First-principles data

At the r2SCAN level, Ca2ZnIn5 [I4/mmm] shows an unscreened Drude plasma energy of 6.43 eV, a smallest principal Drude plasma energy ħω_p of 6.34 eV, a lowest plasmon frequency of 11.61 eV, a LSPR quality factor −ε′/ε″ (λ = 633 nm) of 1.8, a solar absorptance α_s (opaque) of 17 % and a fraction of daylight transmitted by a 10-nm-thick film of 22 %.
At the SCAN+rVV10 level, Rh2In3 [P-3m1] (-0.8% uniaxial strain along [0001]) shows a mean density of states in a window of roughly ±0.2 eV centred on E_F of 0.612 states/eV per atom, an E_strain of 1.204 meV atom⁻¹ and a σ_uniaxial (tensile > 0) of -1.948 GPa.